First-principles data

We ran SevenNet-l3i5 (machine-learned potential) on SrFe2O6 [P-31m] (remark: not the ground state) and found that its cell volume V (Z = 1) is 117.2 Å³.
We ran r²SCAN on MnFeAl [Pmmm] and found that its cell volume V (Z = 2) is 78.36 Å³.
When SrTeO3 [P21/c] is calculated with HSE, the cell volume V is 348.0 Å³ and the number of formula units Z is 4.
We ran PET-MAD-S 1.6 (machine-learned potential) on D022 NbAl3 [I4/mmm] and found that its cell volume V is 126.1 Å³ and its number of formula units Z is 2.
When beta-AgI is calculated with MACE-MPA-0+D3(BJ) (machine-learned potential), the cell volume V is 137.8 Å³ and the number of atoms in the cell is 4.
We ran r2SCAN+SOC on Lu2Cu2S2TeSe [Cm] and found that its cell volume V (16 atoms) is 356.3 Å³.
We ran BEEF-vdW on GaAl3N3Bi [P3m1] and found that its cell volume V is 123.7 Å³, its number of atoms in the cell is 8 and its volume per atom is 15.47 Å³.
We ran OFR2 on Zr3Bi2 [R-3m] and found that its cell volume V (hexagonal axes) is 759.0 Å³ and its number of formula units Z is 6.
We ran r2SCAN+D3(BJ) on HfZrTaTe6 [Cm] and found that its cell volume V is 542.0 Å³ and its number of atoms in the cell is 18.
When MgNi5P2 [Immm] is calculated with GGA-PBEsol, the cell volume V is 192.0 Å³, the number of formula units Z is 2 and the volume per atom is 12.00 Å³.
When YbMnB4 [P6/mmm] is calculated with r²SCAN, the cell volume V (6 atoms) is 56.46 Å³.
When NbMo6 [R-3m] is calculated with PET-MAD-S 1.6 (machine-learned potential), the cell volume V (hexagonal axes) is 336.5 Å³, the number of atoms in the cell is 21 and the volume per atom is 16.03 Å³.
We ran r²SCAN on Zn3S2Se [P6_3mc] and found that its cell volume V is 247.4 Å³ and its number of atoms in the cell is 12.
We ran r²SCAN on K2AcLaO4 [P2/m] and found that its cell volume V (Z = 1) is 154.9 Å³ and its volume per atom is 19.37 Å³.
We ran PBE0 on BiMg2VO6 [Pnma] and found that its cell volume V is 530.0 Å³, its number of formula units Z is 4 and its volume per atom is 13.25 Å³.
When ZrO2 [P42/nmc] is calculated with optB88-vdW, the cell volume V (Z = 2) is 69.01 Å³.
When Zn2Si2Bi3Sb [C2] is calculated with DFT-LDA, the cell volume V is 464.3 Å³, the number of formula units Z is 2 and the volume per atom is 29.02 Å³.
We ran PBE+D3(BJ) on SnSeTe [P3m1] and found that its cell volume V (Z = 1) is 80.76 Å³.
We ran PET-OMat-S (machine-learned potential) on AgAl3Bi2Se2 [P-4m2] and found that its cell volume V (8 atoms) is 234.9 Å³.
When Hf4ZrC4 [Cm] is calculated with r²SCAN, the cell volume V (18 atoms) is 252.4 Å³.
We ran r²SCAN on La2Pt4InSi3 [P-4m2] and found that its cell volume V is 193.3 Å³ and its number of formula units Z is 1.
We ran r²SCAN on Sc4RhCu2Pb [R-3m] and found that its cell volume V (hexagonal axes, 24 atoms) is 450.6 Å³ and its volume per atom is 18.77 Å³.
We ran GGA-PBE on ordered AlSb0.5P0.5 [R-3m] and found that its cell volume V (hexagonal axes, 12 atoms) is 238.6 Å³.
We ran GGA-PBEsol on NbMoCo [P2/m] and found that its cell volume V is 85.79 Å³ and its number of formula units Z is 2.
When Pt2Be [Cmcm] is calculated with r²SCAN, the cell volume V is 155.0 Å³ and the number of atoms in the cell is 12.
We ran vdW-DF-C09 on NaSr2SbO [P4/mmm] and found that its cell volume V (Z = 1) is 120.0 Å³.
When LaIrIn3 [I4mm] is calculated with vdW-DF-C09, the cell volume V (Z = 2) is 240.4 Å³ and the volume per atom is 24.04 Å³.
We ran r2SCAN+rVV10 on ordered VTe0.5Se1.5 [Pm] and found that its cell volume V is 131.4 Å³ and its number of atoms in the cell is 6.
When Ag4H3F [I4/mmm] is calculated with r2SCAN+SOC, the cell volume V (16 atoms) is 194.9 Å³ and the volume per atom is 12.18 Å³.
We ran GGA-PBE on TbNi2Sn2 [P4/nmm] and found that its cell volume V is 194.6 Å³, its number of formula units Z is 2 and its volume per atom is 19.46 Å³.
We ran DFT-LDA on defect chalcopyrite CdIn2Te4 [I-4] and found that its cell volume V (Z = 2) is 464.7 Å³ and its volume per atom is 33.19 Å³.
When Hf2Zr2Si3Ge [Pm] is calculated with GGA-PBEsol, the cell volume V is 137.6 Å³, the number of atoms in the cell is 8 and the volume per atom is 17.20 Å³.